First-principles data

r²SCAN run on GaPdLa(100) (Pnma, no. 62), La-terminated, with Ga beneath finished: γ_surf = 1.1 J m-2
r2SCAN+rVV10 run on HfSeS(001) (P2_1/m, no. 11) finished: γ_surf = 0.1 J m-2
PBEsol+SOC run on Co2Pt (I41/amd), (001) surface, 5.5 Å film finished: γ_surf = 2.4 J m-2
r²SCAN run on ScVO8Se2(010) (P2_1/c, no. 14), O-terminated, with Sc beneath finished: γ_surf = 0.4 J m-2
r²SCAN run on NiFe3Zr2(010) (Pmma, no. 51) finished: γ_surf = 2.2 J m-2
r2SCAN+rVV10 run on CsNO3(12-32) (R3m, no. 160) finished: γ_surf = 0.3 J m-2
r2SCAN+rVV10 run on Sn6V6Y(10-11) (P6/mmm, no. 191) finished: γ_surf = 1.8 J m-2
HSE06 run on Zn2Hg2CdTe5(100) (C2, no. 5), t_film = 20.0 Å finished: γ_surf = 0.4 J m-2
r²SCAN run on PtCuBe2 (P21), (011) surface finished: γ_surf = 1.6 J m-2
r2SCAN+rVV10 run on PbSrTe2(114) (P4/mmm, no. 123) finished: γ_surf = 0.5 J m-2
r²SCAN run on AlNbHf2(310) (Fm-3m, no. 225) finished: γ_surf = 2.1 J m-2
r2SCAN+rVV10 run on MgRbCl3(11-20) (P6_3/mmc, no. 194) finished: γ_surf = 0.3 J m-2